- Li2B10H10 (P6422), holes: HSE06 + spin-orbit coupling (remark: The holes are so heavy that they may hop rather than move in bands, which the calculation assumes) Seebeck coefficient at 300 K and a carrier concentration of 1e+18 cm⁻³ 783 μV/K, Seebeck coefficient at 300 K and a carrier concentration of 1e+19 cm⁻³ 585 μV/K, Seebeck coefficient at 300 K and a carrier concentration of 1e+20 cm⁻³ 387 μV/K, Seebeck coefficient at 300 K and a carrier concentration of 1e+21 cm⁻³ 198 μV/K
- Ca3As2O8 (R-3m), holes: r2SCAN + spin-orbit coupling Seebeck coefficient at 300 K and a carrier concentration of 1e+18 cm⁻³ 735 μV/K, Seebeck coefficient at 300 K and a carrier concentration of 1e+19 cm⁻³ 537 μV/K, Seebeck coefficient at 300 K and a carrier concentration of 1e+20 cm⁻³ 341 μV/K, Seebeck coefficient at 300 K and a carrier concentration of 1e+21 cm⁻³ 160 μV/K
- K4SiO4 (P21/c), holes: r2SCAN + spin-orbit coupling (remark: The holes are so heavy that they may hop rather than move in bands, which the calculation assumes) Seebeck coefficient at 300 K and a carrier concentration of 1e+18 cm⁻³ 775 μV/K, Seebeck coefficient at 300 K and a carrier concentration of 1e+19 cm⁻³ 576 μV/K, Seebeck coefficient at 300 K and a carrier concentration of 1e+20 cm⁻³ 377 μV/K, Seebeck coefficient at 300 K and a carrier concentration of 1e+21 cm⁻³ 176 μV/K
- Ni2WC8N8 (I4/mcm), CB electrons: r2SCAN + spin-orbit coupling (remark: The undoped crystal's own electrons and holes change the coefficient by 10 μV/K or more up to 10¹⁸ per cm³ at 900 K, and the second set's often at heavier doping and lower temperature too. Those values hang on the gap, and on giving electrons and holes the same relaxation time. r2SCAN usually makes a gap too narrow) Seebeck coefficient at 300 K and a carrier concentration of 1e+18 cm⁻³ -595 μV/K, Seebeck coefficient at 300 K and a carrier concentration of 1e+19 cm⁻³ -398 μV/K, Seebeck coefficient at 300 K and a carrier concentration of 1e+20 cm⁻³ -207 μV/K
- gamma-Si3N4 (Fd-3m), holes: HSE06 + spin-orbit coupling Seebeck coefficient at 300 K and a carrier concentration of 1e+18 cm⁻³ 723 μV/K, Seebeck coefficient at 300 K and a carrier concentration of 1e+19 cm⁻³ 525 μV/K, Seebeck coefficient at 300 K and a carrier concentration of 1e+20 cm⁻³ 327 μV/K, Seebeck coefficient at 300 K and a carrier concentration of 1e+21 cm⁻³ 138 μV/K
- TaGaF6 (Fm-3m), holes: HSE06 + spin-orbit coupling Seebeck coefficient at 300 K and a carrier concentration of 1e+18 cm⁻³ 628 μV/K, Seebeck coefficient at 300 K and a carrier concentration of 1e+19 cm⁻³ 430 μV/K, Seebeck coefficient at 300 K and a carrier concentration of 1e+20 cm⁻³ 238 μV/K, Seebeck coefficient at 300 K and a carrier concentration of 1e+21 cm⁻³ 87 μV/K
- Ga2SrTe4 (I422), CB electrons: HSE06 + spin-orbit coupling Seebeck coefficient at 300 K and a carrier concentration of 1e+18 cm⁻³ -300 μV/K, Seebeck coefficient at 300 K and a carrier concentration of 1e+19 cm⁻³ -125 μV/K, Seebeck coefficient at 300 K and a carrier concentration of 1e+20 cm⁻³ -33 μV/K
- rock-salt YP, holes: r2SCAN + spin-orbit coupling (remark: The undoped crystal's own electrons and holes change the coefficient by 10 μV/K or more up to 10²⁰ per cm³ at 300 K, up to 10²⁰ at 600 K and up to 10²¹ at 900 K, and the second set's often at heavier doping and lower temperature too. Those values, of which some even have their sign reversed, hang on the overlap, and on giving electrons and holes the same relaxation time. r2SCAN can close a real gap. HSE06 gives these bands no gap) Seebeck coefficient at 300 K and a carrier concentration of 1e+18 cm⁻³ -6 μV/K, Seebeck coefficient at 300 K and a carrier concentration of 1e+19 cm⁻³ -6 μV/K, Seebeck coefficient at 300 K and a carrier concentration of 1e+20 cm⁻³ -4 μV/K, Seebeck coefficient at 300 K and a carrier concentration of 1e+21 cm⁻³ 19 μV/K
- ThNI (P4/nmm), electrons: HSE06 + spin-orbit coupling Seebeck coefficient at 300 K and a carrier concentration of 1e+18 cm⁻³ -475 μV/K, Seebeck coefficient at 300 K and a carrier concentration of 1e+19 cm⁻³ -280 μV/K, Seebeck coefficient at 300 K and a carrier concentration of 1e+20 cm⁻³ -110 μV/K, Seebeck coefficient at 300 K and a carrier concentration of 1e+21 cm⁻³ -58 μV/K
- Mg2SrSb2 (P-3m1), CB electrons: HSE06 + spin-orbit coupling Seebeck coefficient at 300 K and a carrier concentration of 1e+18 cm⁻³ -503 μV/K, Seebeck coefficient at 300 K and a carrier concentration of 1e+19 cm⁻³ -307 μV/K, Seebeck coefficient at 300 K and a carrier concentration of 1e+20 cm⁻³ -132 μV/K, Seebeck coefficient at 300 K and a carrier concentration of 1e+21 cm⁻³ -32 μV/K
- CuBiSCl2 (Cmcm), CB electrons: r2SCAN + spin-orbit coupling (remark: The undoped crystal's own electrons and holes change the coefficient by 10 μV/K or more up to 10¹⁹ per cm³ at 600 K and up to 10²⁰ at 900 K, and the second set's often at heavier doping and lower temperature too. Those values hang on the gap, and on giving electrons and holes the same relaxation time. r2SCAN usually makes a gap too narrow. HSE06 gives these bands a gap of 1.26 eV) Seebeck coefficient at 300 K and a carrier concentration of 1e+18 cm⁻³ -539 μV/K, Seebeck coefficient at 300 K and a carrier concentration of 1e+19 cm⁻³ -342 μV/K, Seebeck coefficient at 300 K and a carrier concentration of 1e+20 cm⁻³ -158 μV/K, Seebeck coefficient at 300 K and a carrier concentration of 1e+21 cm⁻³ -35 μV/K
- Cu2BaGeSeS3 (P1), holes: HSE06 + spin-orbit coupling Seebeck coefficient at 300 K and a carrier concentration of 1e+18 cm⁻³ 435 μV/K, Seebeck coefficient at 300 K and a carrier concentration of 1e+19 cm⁻³ 242 μV/K, Seebeck coefficient at 300 K and a carrier concentration of 1e+20 cm⁻³ 85 μV/K, Seebeck coefficient at 300 K and a carrier concentration of 1e+21 cm⁻³ 21 μV/K
- PdHgP2O7 (C2/c), CB electrons: r2SCAN + spin-orbit coupling Seebeck coefficient at 300 K and a carrier concentration of 1e+18 cm⁻³ -628 μV/K, Seebeck coefficient at 300 K and a carrier concentration of 1e+19 cm⁻³ -431 μV/K, Seebeck coefficient at 300 K and a carrier concentration of 1e+20 cm⁻³ -239 μV/K, Seebeck coefficient at 300 K and a carrier concentration of 1e+21 cm⁻³ -84 μV/K
- Li6TeO6 (R-3), holes: HSE06 + spin-orbit coupling Seebeck coefficient at 300 K and a carrier concentration of 1e+18 cm⁻³ 822 μV/K, Seebeck coefficient at 300 K and a carrier concentration of 1e+19 cm⁻³ 623 μV/K, Seebeck coefficient at 300 K and a carrier concentration of 1e+20 cm⁻³ 425 μV/K, Seebeck coefficient at 300 K and a carrier concentration of 1e+21 cm⁻³ 225 μV/K
- ZnBaSi3O8 (P-1), holes: r2SCAN + spin-orbit coupling (remark: The holes are so heavy that they may hop rather than move in bands, which the calculation assumes) Seebeck coefficient at 300 K and a carrier concentration of 1e+18 cm⁻³ 759 μV/K, Seebeck coefficient at 300 K and a carrier concentration of 1e+19 cm⁻³ 560 μV/K, Seebeck coefficient at 300 K and a carrier concentration of 1e+20 cm⁻³ 362 μV/K, Seebeck coefficient at 300 K and a carrier concentration of 1e+21 cm⁻³ 167 μV/K
- Ag2SrGeSe2S2 (C2), CB electrons: HSE06 + spin-orbit coupling Seebeck coefficient at 300 K and a carrier concentration of 1e+18 cm⁻³ -316 μV/K, Seebeck coefficient at 300 K and a carrier concentration of 1e+19 cm⁻³ -142 μV/K, Seebeck coefficient at 300 K and a carrier concentration of 1e+20 cm⁻³ -63 μV/K